BaSr4O5 (I4/mmm); DFT (PBEsol); cell volume: 353.2 Å³; number of formula units Z: 2
delafossite CuScO2 (R-3m); DFT (r2SCAN); volume of the conventional unit cell (hexagonal axes): 153.9 Å³; number of formula units Z: 3
MnCsTe2 (I-4m2); hybrid DFT (HSE06); unit-cell volume (8 atoms): 312.2 Å³
calcite-type FeBO3; vdW-DF2; volume of the conventional unit cell (hexagonal axes, Z = 6): 287.4 Å³
V3GeCN (P-3m1); DFT (r2SCAN); volume of the unit cell (12 atoms): 131.0 Å³; volume per atom: 10.92 Å³
NbSi7C8 (P3m1); DFT (PBE); volume of the unit cell (Z = 1): 175.7 Å³
LiBaSeF (P4/nmm); hybrid DFT (HSE06); unit cell volume: 171.8 Å³; number of formula units Z: 2
BeTl2SiTe4 (I-42m); DFT (r2SCAN); volume of the conventional unit cell (Z = 2): 484.0 Å³
D022 Al3Hf (I4/mmm); MACE-MPA-0 (machine-learned potential); conventional cell volume: 135.0 Å³; number of formula units Z: 2
AgCsS (P63/mmc); DFT-LDA; conventional cell volume (6 atoms): 161.7 Å³; volume per atom: 26.95 Å³
Ti7Si4N13 (R-3m); DFT (PBEsol); unit cell volume (hexagonal axes): 713.5 Å³; number of formula units Z: 3; volume per atom: 9.910 Å³
Ga5RuHf (P4/mmm); hybrid DFT (HSE06); unit cell volume (Z = 1): 117.6 Å³
IrGe (P63/mmc); DFT (PBEsol); unit cell volume: 64.16 Å³; number of atoms in the cell: 4
Ni7Al (P2/m); SevenNet-0 (machine-learned potential); unit-cell volume: 88.10 Å³; number of atoms in the cell: 8
Cd4ZnS5 (I-4m2); DFT-LDA; cell volume V: 456.0 Å³; number of formula units Z: 2
Ga3LiI4 (I4/mmm); r2SCAN+rVV10; conventional cell volume (16 atoms): 523.4 Å³; volume per atom: 32.71 Å³
Si2C (Pna21); DFT (r2SCAN); conventional cell volume (12 atoms): 156.6 Å³
LaGa2Si2 (P-3m1); DFT (r2SCAN); unit-cell volume (5 atoms): 109.2 Å³; volume per atom: 21.84 Å³
Ag3CuBr4 (P-43m); DFT-LDA; unit cell volume (Z = 1): 209.2 Å³
SnCdSeTe (P4/mmm); DFT-LDA; unit cell volume (4 atoms): 104.3 Å³
Cu3Au-type Pt3Hf; MS-PBEl; volume of the conventional unit cell (4 atoms): 62.97 Å³
NiAs-type BiNi; PET-OMat-S (machine-learned potential); volume of the conventional unit cell: 78.23 Å³; number of atoms in the cell: 4
WTiO5 (Amm2); PET-OMat-S (machine-learned potential); cell volume (Z = 2): 188.3 Å³
GaAlIn6Sb8 (Amm2); MACE-MPA-0 (machine-learned potential); unit cell volume: 1100 Å³; number of formula units Z: 2